Calculated properties

Task: estimate the r2SCAN result for CsBa3La4Au12Zn4 in P6/mmm.
Answer: net magnetic moment 0.00 μB/formula unit

Q: What does PBEsol give for NdCo₂Ge₂ in I4/mmm (remark: 4f moments left out)?
A: The net magnetic moment is 0.00 μB/formula unit.

Task: estimate the r2SCAN result for LaY₂Pd in Pnma.
Answer: net magnetic moment 0.90 μB/formula unit

Q: What does r2SCAN+rVV10 give for CrP₂N₅ in C2/m?
A: The net magnetic moment is 0.00 μB/formula unit.

Task: estimate the r2SCAN result for barium aluminum tantalate in Fm3̄m.
Answer: net magnetic moment 0.00 μB/formula unit

Task: estimate the r2SCAN result for Sr₈MnGe in R3m.
Answer: net magnetic moment 4.61 μB/formula unit

Q: What does r2SCAN+U give for KMoN₂F₄ in Cm?
A: The net magnetic moment is 0.00 μB/formula unit.

Q: What does r2SCAN give for TiSi₃₉C₄₀ in Pm?
A: The net magnetic moment is 0.00 μB/formula unit.

Q: What does r2SCAN give for NaPaNp2O8 in C2?
A: The net magnetic moment is 0.00 μB/formula unit.

Task: estimate the LDA result for Rh₂Ni₃ in Immm.
Answer: net magnetic moment 0.00 μB/formula unit

Task: estimate the PBEsol result for Mn₃Co₄Ge in Cmmm (remark: doubtful: it relaxed to a cell whose proportions differ from the given one's by over 8%; another spin order may be lower).
Answer: net magnetic moment 13.0 μB/formula unit

Q: What does WC give for Co₁₀NiAg in P3m1 (remark: another spin order may be lower)?
A: The net magnetic moment is 17.23 μB/formula unit.

Task: estimate the PBEsol result for MnNbC₂ in Amm2 (remark: another spin order may be lower).
Answer: net magnetic moment 0.87 μB/formula unit

Task: estimate the r2SCAN result for K₄IrO₅ in I4.
Answer: net magnetic moment 0.00 μB/formula unit

Task: estimate the r2SCAN+rVV10 result for Ca₅YWO₇F₅ in P1.
Answer: net magnetic moment 0.00 μB/formula unit

Task: estimate the PBE result for Sr2RhO4 in I4/mmm.
Answer: net magnetic moment 0.77 μB/formula unit

Q: What does r2SCAN give for Mg₄TeSe₂S in P4̄m2?
A: The net magnetic moment is 0.00 μB/formula unit.

Q: What does PBEsol give for Sc₂ZrCo₃ in P4/mmm (remark: another spin order may be lower)?
A: The net magnetic moment is 1.16 μB/formula unit.

Task: estimate the r2SCAN+U result for Mn₂SiO₆ in C2/m.
Answer: net magnetic moment 0.00 μB/formula unit

Task: estimate the PBEsol result for SrFe₂O₆ in P6₃/mcm (remark: not the ground state).
Answer: net magnetic moment 6.00 μB/formula unit

Task: estimate the LDA result for Sn₂MnSe₃S₃ in Cm (remark: another spin order may be lower).
Answer: net magnetic moment 2.98 μB/formula unit

Q: What does r2SCAN give for Co₃Cu₂Be₃Si in I4mm (remark: the magnetic order is undecided)?
A: The net magnetic moment is 0.01 μB/formula unit.

Q: What does B3LYP give for CoZnO₃ in R3̄ (remark: another spin order may be lower)?
A: The net magnetic moment is 1.0 μB/formula unit.

Task: estimate the r2SCAN+rVV10 result for Cu2C6N5H4Br in Cc.
Answer: net magnetic moment 0.00 μB/formula unit

Task: estimate the HSE06 result for yttrium fluoroselenide in Cmcm.
Answer: net magnetic moment 0.00 μB/formula unit

Task: estimate the r2SCAN result for Yb2Fe17 in P63/mmc.
Answer: net magnetic moment 45.00 μB/formula unit

Task: estimate the r2SCAN result for CaAl4 in I4/mmm.
Answer: net magnetic moment 0.00 μB/formula unit

Task: estimate the PBEsol result for MnAlSi in P4/nmm.
Answer: net magnetic moment 1.61 μB/formula unit

Task: estimate the HSE06 result for Pb₂(BO₃)Br in P321.
Answer: net magnetic moment 0.00 μB/formula unit

Task: estimate the optB86b-vdW result for magnesium thiogallate in P3̄m1.
Answer: net magnetic moment 0.00 μB/formula unit

Q: What does r2SCAN+U give for Mn₂TaO₆ in Cmmm?
A: The net magnetic moment is 7.00 μB/formula unit.

Q: What does r2SCAN give for CaPdTl in P6̄2m?
A: The net magnetic moment is 0.00 μB/formula unit.